Crystal & Symmetry & System & Method & Remark & Result \\
\hline
Mn$_{2}$ZnGeO$_{6}$ & R3 & T/K = 600 & r²SCAN+U & - & lattice thermal conductivity (a) 3.7 W/(m K); lattice thermal conductivity (b) 3.7 W/(m K); lattice thermal conductivity (c) 2.5 W/(m K) \\
Cr$_{2}$TiPo$_{4}$ & C2/m & - & DFT-r2SCAN & with spin-orbit coupling & energy above competing phases 40 meV/atom \\
La10Ge3Te3 & P-62m & - & DFT-r2SCAN & - & computed band gap with spin-orbit coupling 0.00 eV \\
Lu$_{2}$GeO$_{5}$ & Pnma & - & r²SCAN+SOC & - & valence spin splitting 0.00 meV; valence spin splitting coefficient α 0.00 eV Å; conduction spin splitting 0.00 meV; conduction spin splitting coefficient α 0.00 eV Å \\
SnIn$_{4}$MnS$_{8}$ & R3m & - & DFT-r2SCAN & - & field gradient Vzz (Mn) 0.16 ×10²¹ V/m²; field gradient's asymmetry (Mn) 0.00; quadrupole coupling size (Mn) 1.25 MHz; highest NQR line (Mn) 0.374 MHz; field gradient Vzz (Sn) -1.31 ×10²¹ V/m²; field gradient's asymmetry (Sn) 0.00 \\
Cu$_{4}$Ni$_{5}$Co & P4/mmm & uniaxially strained by -0.8% along [100] & DFT-PBEsol & doubtful & spin polarisation near the Fermi level -32.68 % \\
HfInCuTe$_{3}$ & Pnma & - & r²SCAN+rVV10 & - & electrons per atom (filled shells, Te 5s) 1.7; band centre from the valence band top (filled shells, Te 5s) -11.86 eV; electrons per atom (filled shells, Te 5p) 4.5; band centre from the valence band top (filled shells, Te 5p) -3.43 eV \\
K$_{2}$MnSO$_{4}$F$_{3}$ & Pbcn & - & r²SCAN+U shifted to the HSE06 gap & - & onset of direct absorption at 1 per μm 4.54 eV; computed onset above band gap 0.91 eV; onset of direct absorption at 10 per μm 4.61 eV; direct absorption at 589 nm 0.00 per μm; efficiency of an ideal solar cell 0.5 μm thick by direct absorption 0.1 % \\